Simulation summary

When Sr4Au7Sn9 (P-4m2) is calculated with DFT-r2SCAN, the DOS(E_F) (with SOC) is 0.34 per eV per atom. When HgVCl2 (P-3m1) is calculated with r²SCAN+U+rVV10, the energy separation to the next valence band of the same spin is 0.21 eV. When monoclinic Pd2SnSi (P21/m) is calculated with DFT-r2SCAN, the ρλ along the worst axis is 16.2 ×10⁻¹⁶ Ω m². We ran r²SCAN+rVV10 with HSE06 band edges on lanthanum incorporated on the barium sublattice in tetragonal Ba2HfSe2S2 (I4/mmm) and found that its (0/1+) charge transition level above the VBM is 1.40 eV and its (0/1+) charge transition level below the CBM is 0.01 eV.